DFT results

PbBrF (001) on InP (100)
functional: r²SCAN+rVV10
work per unit area to separate the interface into two free surfaces: 0.491 J m-2
minimum atom–atom distance between film and substrate: 3.00 Å
interface dipole: -0.0218 eV

Cu₆Sn₅ (001) on Nb (110)
functional: r²SCAN+rVV10
work per unit area to separate the interface into two free surfaces: 3.02 J m-2
minimum atom–atom distance between film and substrate: 2.54 Å
Φ(Cu₆Sn₅) − Φ(Nb): -0.25 eV

Fm-3m HfC(100) on P21 HfZrO4(001) [ferroelectric hafnia (100)]
functional: r²SCAN+rVV10
remark: this method failed a lab check: work of separation
work per unit area to separate the interface into two free surfaces: 2.06 J m-2

Pnnm CuSe2(010) on P-3m1 Ba3MgNb2O9(0001)
functional: r²SCAN+rVV10
remark: this method failed a lab check: work of separation
work per unit area to separate the interface into two free surfaces: 0.51 J m-2

Ibam SiSe2(010) on R-3m RbSmO2(0001)
functional: r²SCAN+rVV10
work per unit area to separate the interface into two free surfaces: 0.182 J m-2
minimum atom–atom distance between film and substrate: 3.67 Å
interface dipole: 1.99 eV

ZrB₁₂ (111) on RuP₂ (010)
functional: r²SCAN+rVV10
remark: this method failed a lab check: work of separation
work per unit area to separate the interface into two free surfaces: 3.11 J m-2

Ta (110) on a Ti-terminated 211 MAX-structured Ti₂SnC (0001) substrate
functional: r²SCAN+rVV10
reversible work per unit area to separate the interface into two free surfaces: 4.66 J m-2
work of adhesion Wad (at most 2γ_metal): 4.66 J m-2
contact angle θ: 51 deg
equilibrium interface separation deq: 2.46 Å

LaSF (001) on PbI₂ (0001) [4H polytype]
functional: r²SCAN+rVV10
work per unit area to separate the interface into two free surfaces: 0.250 J m-2
minimum atom–atom distance between film and substrate: 3.71 Å
interface dipole: 0.326 eV

YCu₅ (101̄0) on InNbO₄ (010)
functional: r²SCAN+rVV10
remark: this method failed a lab check: work of separation
work per unit area to separate the interface into two free surfaces: 2.50 J m-2

InGaO₃ (0001) on K₃Sb (0001)
functional: r²SCAN+rVV10
work per unit area to separate the interface into two free surfaces: 1.47 J m-2
minimum atom–atom distance between film and substrate: 2.39 Å
interface dipole: 1.58 eV

Fm-3m HfO2(111) on P63/m Ba4Ta2O9(0001)
functional: r²SCAN+rVV10
work per unit area to separate the interface into two free surfaces: 0.241 J m-2
minimum atom–atom distance between film and substrate: 3.21 Å
interface dipole: -0.0188 eV

Nb₃Pt (110) on ZrS₃ (001)
functional: r²SCAN+rVV10
remark: this method failed a lab check: work of separation
work per unit area to separate the interface into two free surfaces: 3.00 J m-2

YSF (101̄0) on BaSnO₃ (100)
functional: r²SCAN+rVV10
work per unit area to separate the interface into two free surfaces: 0.725 J m-2
minimum atom–atom distance between film and substrate: 2.19 Å
interface dipole: -0.190 eV

BeTe (110) on hexagonal GaN (112̄0)
functional: r²SCAN+rVV10
work per unit area to separate the interface into two free surfaces: 1.16 J m-2
minimum atom–atom distance between film and substrate: 1.57 Å
interface dipole: 0.417 eV

Pb(111) on TiO2(101) (rutile structure)
functional: r²SCAN+rVV10
remark: this method failed a lab check: a work of adhesion's change between two substrates
reversible work per unit area to separate the interface into two free surfaces: 0.46 J m-2
work of adhesion Wad (at most 2γ_metal): 0.46 J m-2
contact angle θ: 91 deg

ScAlN₂ (010) [wurtzite (10-10)] on Si₂N₂O (110)
functional: r²SCAN+rVV10
work per unit area to separate the interface into two free surfaces: 3.22 J m-2
minimum atom–atom distance between film and substrate: 1.79 Å
interface dipole: -2.83 eV

Fm-3m Ir2P(100) on P63mc MgTe(11-20)
functional: r²SCAN+rVV10
remark: this method failed a lab check: work of separation
work per unit area to separate the interface into two free surfaces: 1.91 J m-2

ZnTe (110) on monoclinic HfO₂ (101̄)
functional: r²SCAN+rVV10
work per unit area to separate the interface into two free surfaces: 0.49 J m-2
minimum atom–atom distance between film and substrate: 1.94 Å
interface dipole: 0.12 eV

F-43m CdS(110) on F-43m InP(110)
functional: r²SCAN+rVV10
reversible work per unit area to separate the interface into two free surfaces: 1.39 J m-2
d_min across the interface: 2.52 Å
interface dipole: 0.20 eV

PtIn₂ (110) on AlP (110)
functional: r²SCAN+rVV10
remark: this method failed a lab check: work of separation
work per unit area to separate the interface into two free surfaces: 1.21 J m-2

Pb (001) on a ThH2-structured Pt₂Si (100) substrate
functional: r²SCAN+rVV10
reversible work per unit area to separate the interface into two free surfaces: 1.73 J m-2
work of adhesion Wad (at most 2γ_metal): 0.93 J m-2
contact angle θ: 0 deg
equilibrium interface separation deq: 2.25 Å

Nd₂O₃ (0001) on RuSi (100)
functional: r²SCAN+rVV10
work per unit area to separate the interface into two free surfaces: 1.81 J m-2
minimum atom–atom distance between film and substrate: 1.72 Å
interface dipole: -1.19 eV

R-3 CaPdF6(01-12) on Pca21 ZrO2(210)
functional: r²SCAN+rVV10
work per unit area to separate the interface into two free surfaces: 1.07 J m-2
minimum atom–atom distance between film and substrate: 2.13 Å
interface dipole: 0.68 eV

ThOS (001) on CaTiO₃ (010)
functional: r²SCAN+rVV10
work per unit area to separate the interface into two free surfaces: 0.80 J m-2
minimum atom–atom distance between film and substrate: 2.77 Å
interface dipole: 1.06 eV

Au (111) on a Mg-terminated cubic perovskite-structured KMgF₃ (001) substrate
functional: r²SCAN+rVV10
remark: this method failed a lab check: a work of adhesion's change between two substrates
reversible work per unit area to separate the interface into two free surfaces: 0.490 J m-2
work of adhesion Wad (at most 2γ_metal): 0.494 J m-2
contact angle θ: 127 deg

Pnma CuSbS2(001) on Fm-3m SrS(100)
functional: r²SCAN+rVV10
work per unit area to separate the interface into two free surfaces: 0.602 J m-2
minimum atom–atom distance between film and substrate: 2.26 Å
interface dipole: 0.851 eV

TlErS₂ (0001) on hexagonal CdSe (112̄0)
functional: r²SCAN+rVV10
work per unit area to separate the interface into two free surfaces: 0.334 J m-2
minimum atom–atom distance between film and substrate: 3.03 Å
interface dipole: -0.783 eV

Fm-3m BaF2(111) on R-3m SrCN2(01-12)
functional: r²SCAN+rVV10
work per unit area to separate the interface into two free surfaces: 0.68 J m-2
minimum atom–atom distance between film and substrate: 2.42 Å
interface dipole: -0.25 eV

I-42d ZnGeAs2(100) on I-42d CdSnP2(100), fit 2
functional: r²SCAN+rVV10
reversible work per unit area to separate the interface into two free surfaces: 2.08 J m-2
d_min across the interface: 2.35 Å

Nb₅Si₃ (110) on Ru₂Si (010)
functional: r²SCAN+rVV10
work per unit area to separate the interface into two free surfaces: 4.69 J m-2
minimum atom–atom distance between film and substrate: 2.35 Å
Φ(Nb₅Si₃) − Φ(Ru₂Si): -0.86 eV

Ca(001) on ReB2(10−10) (rhenium diboride structure)
functional: r²SCAN+rVV10
reversible work per unit area to separate the interface into two free surfaces: 2.82 J m-2
work of adhesion Wad (at most 2γ_metal): 1.10 J m-2
contact angle θ: 0 deg
equilibrium interface separation deq: 2.19 Å

CaO (100) on rhombohedral Al₂O₃ (0001)
functional: r²SCAN+rVV10
work per unit area to separate the interface into two free surfaces: 1.84 J m-2
minimum atom–atom distance between film and substrate: 1.77 Å
interface dipole: -0.376 eV